DFT results

Crystal	Space group	Method	Remark	Result
FeZrF7	P42/n	r2SCAN+U+rVV10	-	unit cell volume (72 atoms) 885.6 Å³
monoclinic CdSb4O9	P2/c	r2SCAN	-	unit cell volume 382.2 Å³; number of formula units Z 2
Al2PAs	P-4m2	WC	-	unit cell volume 86.68 Å³; number of atoms in the cell 4
rhombohedral MgCdTe2	R3m	revPBE	-	unit cell volume (hexagonal axes) 436.4 Å³; number of formula units Z 3
hexagonal Sc6PtSe2	P-62m	r2SCAN+SOC	-	unit cell volume 181.4 Å³; number of formula units Z 1
hexagonal B4N3P	P-6m2	GFN1-xTB (tight binding)	doubtful: it relaxed to a cell whose proportions differ from the given one's by over 8%	unit cell volume (Z = 1) 83.97 Å³
TiSi	Cmmm	PBEsol	-	unit cell volume (4 atoms) 56.38 Å³
monoclinic CsRbH2Se2	Pm	MACE-MPA-0 (machine-learned potential)	doubtful: it relaxed to a cell whose proportions differ from the given one's by over 8%	unit cell volume 188.5 Å³; number of formula units Z 1